anatase titanium dioxide, bismuth incorporated on the titanium sublattice (BiTi) by r2SCAN with HSE06 band edges => zero-phonon line energy E_ZPL for capture of a hole by the defect with charge -1 2.28 eV, relaxation energy E_rel (hole capture, initial charge -1) 0.73 eV, ⟨ħω⟩ (h⁺ capture, initial q = -1) 76 meV, lower bound to the Huang-Rhys S factor for hole capture at a centre in charge state -1 9.6, classical barrier ΔEb for non-radiative hole capture in the -1 charge state 0.83 eV, vertical emission energy for radiative hole capture by the -1 state 1.55 eV
In2AlN3 (Cmc21), Fe on In's site by r2SCAN with HSE06 band edges => zero-phonon line for electron capture in charge state +1 1.52 eV
heidornite (Na2Ca3B5O8(SO4)2(OH)2Cl), magnesium incorporated on the sodium sublattice (MgNa) by r2SCAN with HSE06 band edges => zero-phonon line energy E_ZPL for capture of a hole by the defect with charge 0 6.42 eV, relaxation energy E_rel (hole capture, initial charge 0) 1.78 eV, ⟨ħω⟩ (h⁺ capture, initial q = 0) 59 meV, classical barrier ΔEb for non-radiative hole capture in the 0 charge state 3.02 eV, vertical emission energy for radiative hole capture by the 0 state 4.64 eV, photoluminescence linewidth at 300 K for recombination of a valence-band hole with the defect in charge state 0 0.84 eV
Li4P2S6 (lithium hexathiohypodiphosphate) (P-3m1), arsenic incorporated on the sulfur sublattice (AsS), on the 6i (0.23, 0.77, 0.24) site by r2SCAN with HSE06 band edges => zero-phonon line for electron capture in charge state 0 1.92 eV, E_rel (e⁻ capture at q = 0) 0.59 eV, ⟨ħω⟩ (e⁻ capture, initial q = 0) 48 meV, lower limit on the Huang–Rhys factor for electron capture by a center of charge 0 12.2, classical activation energy for non-radiative electron capture by a centre of charge 0 0.75 eV, PL peak position for radiative electron capture by the 0 charge state 1.33 eV
SrMgB2O5 (P21/c), Mg on Sr's site by r2SCAN with HSE06 band edges => zero-phonon line for electron capture in charge state +1 4.99 eV, E_rel (e⁻ capture at q = +1) 1.29 eV, ⟨ħω⟩ (e⁻ capture, initial q = +1) 90 meV, classical activation energy for non-radiative electron capture by a centre of charge +1 2.64 eV, PL peak position for radiative electron capture by the +1 charge state 3.70 eV, free-to-bound emission linewidth at 300 K (electron capture in charge state +1) 0.83 eV
Ba2GeAs2 (P21/c), O on As's site, site 4e at 0.24 0.6 0.66 by r2SCAN+rVV10 with HSE06 band edges => zero-phonon line energy E_ZPL for capture of a hole by the defect with charge 0 0.57 eV, relaxation energy E_rel (hole capture, initial charge 0) 0.24 eV, ⟨ħω⟩ (h⁺ capture, initial q = 0) 19 meV, lower bound to the Huang-Rhys S factor for hole capture at a centre in charge state 0 12.1, classical barrier ΔEb for non-radiative hole capture in the 0 charge state 0.12 eV, vertical emission energy for radiative hole capture by the 0 state 0.33 eV
Ca2 Ge7 O16 (P-4b2), antimony incorporated on the germanium sublattice (SbGe), on the 8i (0.07, 0.19, 0.49) site by r2SCAN with HSE06 band edges (remark: further charges may be stable) => zero-phonon line energy E_ZPL for capture of a hole by the defect with charge -1 3.65 eV, relaxation energy E_rel (hole capture, initial charge -1) 1.54 eV, ⟨ħω⟩ (h⁺ capture, initial q = -1) 54 meV, lower bound to the Huang-Rhys S factor for hole capture at a centre in charge state -1 28.6, classical barrier ΔEb for non-radiative hole capture in the -1 charge state 0.73 eV, vertical emission energy for radiative hole capture by the -1 state 2.11 eV
Cu1 P2 Se1 (Pbca), iodine incorporated on the selenium sublattice (ISe) by r2SCAN+rVV10 with HSE06 band edges => zero-phonon line for electron capture in charge state +1 0.85 eV, E_rel (e⁻ capture at q = +1) 0.21 eV, ⟨ħω⟩ (e⁻ capture, initial q = +1) 28 meV, PL peak position for radiative electron capture by the +1 charge state 0.64 eV, free-to-bound emission linewidth at 300 K (electron capture in charge state +1) 0.26 eV